Calculated properties

Within r²SCAN, a (110)-oriented indium(II) sulfide surface (Pnnm) (S-terminated, with S and In beneath, from the bulk band edges) is found to have an E_vac − E_VBM of 6.02 eV.